Rh4Ir4Pt (No. 139) was studied in r2SCAN, where its energy above hull (E_hull) equals 31 meV/atom, its cohesive energy per atom equals 6.22 eV per atom, its density of states at the Fermi level equals 1.15 per eV per atom, its γ_bare equals 24.39 mJ/(mol K²), its ρ_calc equals 18.01 g/cm3 and its E_form (SOC) equals -0.017 eV per atom. Within r2SCAN, La2Ni4Ge3As (P4mm) is found to have an energy above hull (E_hull) of 43 meV/atom, a cohesive energy per atom of 4.86 eV per atom, a density of states at the Fermi level of 0.65 per eV per atom, a γ_bare of 15.2 mJ/(mol K²) and a ρ_calc of 7.74 g/cm3. LaScRu2O6 (No. 146) was studied in PBEsol+DMFT, where its γ equals 74.83 mJ/(mol K²). SrSi7P10 (No. 1) was studied in r2SCAN, where its constant-volume heat capacity at 50 K equals 67 J/(mol K), its constant-volume heat capacity at 100 K equals 164 J/(mol K), its constant-volume heat capacity at 200 K equals 302 J/(mol K), its constant-volume heat capacity at 298 K equals 367 J/(mol K), its constant-volume heat capacity at 600 K equals 425 J/(mol K) and its constant-volume heat capacity at 1000 K equals 441 J/(mol K). HfMoO4 (No. 12) was studied in r²SCAN+U, where its constant-volume heat capacity at 50 K equals 15.6 J/(mol K), its constant-volume heat capacity at 100 K equals 44.4 J/(mol K), its constant-volume heat capacity at 200 K equals 89.4 J/(mol K), its constant-volume heat capacity at 298 K equals 114.0 J/(mol K), its constant-volume heat capacity at 600 K equals 138.6 J/(mol K) and its constant-volume heat capacity at 1000 K equals 145.2 J/(mol K). Ra5GeBr5 (No. 12) was studied in r²SCAN+rVV10, where its energy above hull (E_hull) equals 71 meV/atom, its cohesive energy per atom equals 3.58 eV per atom, its density of states at the Fermi level equals 0.35 per eV per atom, its γ_bare equals 9.1 mJ/(mol K²), its ρ_calc equals 5.50 g/cm3 and its E_form (SOC) equals -1.772 eV per atom. Sc2Ti4Si3N3 (No. 15) was studied in r2SCAN, where its energy above hull (E_hull) equals 111 meV/atom, its cohesive energy per atom equals 5.94 eV per atom, its density of states at the Fermi level equals 0.45 per eV per atom, its γ_bare equals 12.7 mJ/(mol K²) and its ρ_calc equals 4.32 g/cm3. Within r2SCAN, V2Rh2C (No. 166) is found to have an energy above hull (E_hull) of 79 meV/atom, a cohesive energy per atom of 6.02 eV per atom, a density of states at the Fermi level of 0.63 per eV per atom, a γ_bare of 7.40 mJ/(mol K²) and a ρ_calc of 8.96 g/cm3. Within r2SCAN, KAu3Si2 (No. 12) is found to have an energy above hull (E_hull) of 5 meV/atom, a cohesive energy per atom of 3.67 eV per atom, a density of states at the Fermi level of 0.11 per eV per atom, a γ_bare of 1.50 mJ/(mol K²), a ρ_calc of 8.43 g/cm3 and an E_form (SOC) of -0.272 eV per atom. CoNi3Cu2 (No. 99) was studied in PBEsol+DMFT, where its γ equals 84.78 mJ/(mol K²). Mg2Ge2As3P (C2) was studied in PET-OMAD-S (machine-learned potential), where its direction-averaged CLTE at room temperature equals 4.371 10⁻⁶/K, its mode-averaged Grüneisen parameter at room temperature equals 0.474, its C_p at room temperature equals 182.64 J/(mol K) and its S(298.15 K) equals 252.88 J/(mol K). Pb3ZrTi2O9 (No. 8) was studied in r2SCAN, where its lattice vibrational entropy at 50 K equals 52 J/(mol K), its lattice vibrational entropy at 100 K equals 132 J/(mol K), its lattice vibrational entropy at 200 K equals 274 J/(mol K), its lattice vibrational entropy at 298 K equals 387 J/(mol K), its lattice vibrational entropy at 600 K equals 621 J/(mol K) and its lattice vibrational entropy at 1000 K equals 806 J/(mol K). Gd4PdGa12 (No. 229) was studied in r2SCAN, where its energy above hull (E_hull) equals 0.0 meV/atom, its cohesive energy per atom equals 3.82 eV per atom, its density of states at the Fermi level equals 0.19 per eV per atom, its γ_bare equals 7.8 mJ/(mol K²) and its ρ_calc equals 8.16 g/cm3. Within PBEsol, harmonic, at constant volume, hexagonal OsB is found to have a harmonic lattice specific heat at 298 K computed with the PBEsol functional of 36.4 J/(mol K). Within r²SCAN+rVV10, PS2F (No. 52) is found to have a lattice vibrational entropy at 50 K of 12.8 J/(mol K), a lattice vibrational entropy at 100 K of 31.6 J/(mol K), a lattice vibrational entropy at 200 K of 67.6 J/(mol K), a lattice vibrational entropy at 298 K of 96.8 J/(mol K), a lattice vibrational entropy at 600 K of 158.0 J/(mol K) and a lattice vibrational entropy at 1000 K of 206.8 J/(mol K). Within PBEsol+DMFT, HfVSe4 (No. 164) (2 + 2 superlattice) is found to have a γ of 27.006 mJ/(mol K²).